According to r2SCAN+U, CaGe₂MnO₆ (C2/c) has a Néel temperature TN of 13 K, a T_MFA of 28 K, a paramagnetic Curie temperature θp of -39 K, an energy span of the magnon dispersion of 3.5 meV, a largest spin-wave velocity of 1.5 km s⁻¹ and a lowest magnon propagation speed of 0.55 km s⁻¹.
At the r²SCAN level, ZrNbAl6 (P4/mmm) shows a G of 105 GPa and an elastic modulus of 245 GPa.